Calculated properties

GaAs(100) [F4̄3m] with a MgO(100) [Fm3̄m] overlayer, fit 2 by r2SCAN+rVV10 -> ideal work of separation 0.72 J/m², smallest atom-to-atom distance between the two slabs 2.01 Å, interface dipole -1.87 eV
Ag(001) on BeO(11−20) (wurtzite structure) by r2SCAN+rVV10 (remark: this method failed a lab check: a work of adhesion's change between two substrates) -> work of separation W_sep 0.51 J/m², metal–substrate work of adhesion Wa (not exceeding 2σ_metal) 0.51 J/m², equilibrium contact angle 127 degrees
RbSmO₂(101̄4) [R3̄m] with a GaAs(111)A [F4̄3m] overlayer, fit 2 by r2SCAN+rVV10 -> work of separation W_sep 0.867 J/m², shortest nearest-neighbour distance across the interface 1.95 Å, interface dipole 2.72 eV
CuAlTe₂(110) [I4̄2d] with a Sc₂S₃(001) [Fddd] overlayer by r2SCAN+rVV10 -> work of separation W_sep 0.34 J/m², shortest nearest-neighbour distance across the interface 2.28 Å, interface dipole -0.49 eV
P63/mmc La(0001) on Im-3m W(111) by r2SCAN+rVV10 -> work of separation W_sep 3.30 J/m², shortest nearest-neighbour distance across the interface 2.72 Å, contact potential difference V_CPD -0.94 eV
MoP₂(010) [Cmc2₁] with a NbGa₃(112) [I4/mmm] overlayer by r2SCAN+rVV10 -> work of separation W_sep 1.78 J/m², shortest nearest-neighbour distance across the interface 2.32 Å, contact potential difference V_CPD -0.58 eV
TiS₃(001) [P2₁/m] with a RuAl(110) [Pm3̄m] overlayer by r2SCAN+rVV10 (remark: this method failed a lab check: work of separation) -> work of separation W_sep 1.77 J/m²
Cu₃Au(111)–rutile-structured GeO₂(110) interface by r2SCAN+rVV10 (remark: this method failed a lab check: a work of adhesion's change between two substrates) -> work of separation W_sep 1.08 J/m², metal–substrate work of adhesion Wa (not exceeding 2σ_metal) 1.08 J/m², equilibrium contact angle 110 degrees